DFT results

r²SCAN+rVV10 run on Ba4Si3Br2 (P21/m) finished: volume of the conventional unit cell (18 atoms) = 608.6 Å³, volume per atom = 33.81 Å³
r²SCANh run on PbAlO(BO3) (Pnma) finished: volume of the conventional unit cell = 322.8 Å³, number of formula units Z = 4, volume per atom = 11.53 Å³
PBE run on Ge3 N8 Si3 (Imm2, #44) finished: volume of the conventional unit cell = 261.0 Å³, number of formula units Z = 2, volume per atom = 9.322 Å³
PBE run on ScHfCu (I4mm) finished: volume of the conventional unit cell = 115.2 Å³, number of atoms in the cell = 6
r2SCAN run on beryllium aluminum fluoride Be2AlF7 (P-4m2, #115) finished: volume of the conventional unit cell = 230.0 Å³, number of atoms in the cell = 20
MACE-MPA-0 (machine-learned potential) run on CdO (cadmium oxide) (F-43m, #216) finished: volume of the conventional unit cell (8 atoms) = 136.6 Å³, volume per atom = 17.08 Å³
HSE06 run on Cd3 Mg2 S3 Se2 (Imm2, #44) finished: volume of the conventional unit cell = 513.4 Å³, number of atoms in the cell = 20
r2SCAN run on Sc2HfIr2Au2 (I4/mmm) finished: volume of the conventional unit cell (Z = 2) = 246.0 Å³
rev-vdW-DF2 run on NbP (niobium phosphide) (I41md, #109) finished: volume of the conventional unit cell (Z = 4) = 128.8 Å³
PBEsol run on intermetallic Ni2AuGa (P4/mmm, #123) finished: volume of the conventional unit cell (Z = 1) = 51.07 Å³
r²SCAN+U+rVV10 run on cobalt chromium bromide Co2CrBr6 (Pc, #7) finished: volume of the conventional unit cell (18 atoms) = 440.6 Å³, volume per atom = 24.48 Å³
HISS run on intermetallic Na2Cu2CaBi2 (R-3m, #166) finished: volume of the conventional unit cell (hexagonal axes) = 526.9 Å³, number of formula units Z = 3